Calculated properties

formula & space group & system & theory & result \\
\hline
CaGeO$_3$ & I4$_1$/a, no. 88 & at 600 K & r²SCAN & size of cubic forces relative to harmonic forces in per cent for classical thermal motion 22; percentage of the inverse lifetime of heat-carrying phonons due to four-phonon collisions 9; wave-like tunneling share of κ$_L$ in percent 37 \\
chalcopyrite MgSnAs$_2$ & I$\bar{4}$2d, no. 122 & at 300 K & r2SCAN+rVV10 & size of cubic forces relative to harmonic forces in per cent for classical thermal motion 19; percentage of the inverse lifetime of heat-carrying phonons due to four-phonon collisions 11; wave-like tunneling share of κ$_L$ in percent 1 \\
KCrSe$_2$ & R$\bar{3}$m, no. 166 & at 300 K & r²SCAN & size of cubic forces relative to harmonic forces in per cent for classical thermal motion 19; percentage of the inverse lifetime of heat-carrying phonons due to four-phonon collisions 12; wave-like tunneling share of κ$_L$ in percent 2 \\
A15 Mo3Al & Pm-3n & at 300 K & r²SCAN & size of cubic forces relative to harmonic forces in per cent for classical thermal motion 9; percentage of the inverse lifetime of heat-carrying phonons due to four-phonon collisions 1; wave-like tunneling share of κ$_L$ in percent 1 \\
Cs$_3$B$_6$H$_{12}$S$_4$Br & P6$_3$mc, no. 186 & at 300 K & r²SCAN & size of cubic forces relative to harmonic forces in per cent for classical thermal motion 16 \\
scheelite CaCrO$_4$ & - & at 300 K & r²SCAN & size of cubic forces relative to harmonic forces in per cent for classical thermal motion 14; percentage of the inverse lifetime of heat-carrying phonons due to four-phonon collisions 11; wave-like tunneling share of κ$_L$ in percent 12 \\
ZrP$_2$S$_6$ & P4$_2$/m, no. 84 & at 600 K & r²SCAN & size of cubic forces relative to harmonic forces in per cent for classical thermal motion 21; percentage of the inverse lifetime of heat-carrying phonons due to four-phonon collisions 15; wave-like tunneling share of κ$_L$ in percent 20 \\
half-Heusler HoAuSn & - & at 300 K & r²SCAN & size of cubic forces relative to harmonic forces in per cent for classical thermal motion 16; percentage of the inverse lifetime of heat-carrying phonons due to four-phonon collisions 7; wave-like tunneling share of κ$_L$ in percent 1 \\
Ca$_2$TaN$_3$ & Cmc2$_1$, no. 36 & at 300 K & r²SCAN & size of cubic forces relative to harmonic forces in per cent for classical thermal motion 14; percentage of the inverse lifetime of heat-carrying phonons due to four-phonon collisions 3; wave-like tunneling share of κ$_L$ in percent 1 \\
ordered Ga$_{0.75}$Al$_{0.25}$P & P$\bar{4}$3m, no. 215 & at 300 K & r²SCAN & size of cubic forces relative to harmonic forces in per cent for classical thermal motion 15; percentage of the inverse lifetime of heat-carrying phonons due to four-phonon collisions 8; wave-like tunneling share of κ$_L$ in percent 0.00 \\
TiSn$_9$O$_{20}$ & C2/m, no. 12 & at 600 K & r²SCAN & size of cubic forces relative to harmonic forces in per cent for classical thermal motion 19; percentage of the inverse lifetime of heat-carrying phonons due to four-phonon collisions 8 \\
MgGaAlTe$_2$Se$_2$ & C2, no. 5 & at 300 K & r2SCAN+rVV10 & size of cubic forces relative to harmonic forces in per cent for classical thermal motion 18; percentage of the inverse lifetime of heat-carrying phonons due to four-phonon collisions 8; wave-like tunneling share of κ$_L$ in percent 1 \\